Simulation summary

* Be2V(PO4)2 (P21/c): r²SCAN+U bulk modulus 109 GPa
* tetragonal CuHg₂AlSe₄ (#82), vacancy on the Cu sublattice: r²SCAN+rVV10 with HSE06 band edges ε(0/-1) − E_v 0.02 eV, E_c − ε(0/-1) 0.85 eV
* monoclinic VP₂ (#12), -1.6% [001] uniaxial strain: r²SCAN V/N 13.5 A^3/atom
* orthorhombic FeCo₆Ga₅ (#65): r²SCAN √⟨u²⟩ per Cartesian component for Fe at 298 K 0.063 angstrom, √⟨u²⟩ per Cartesian component for Co at 298 K 0.067 angstrom, √⟨u²⟩ per Cartesian component for Ga at 298 K 0.066 angstrom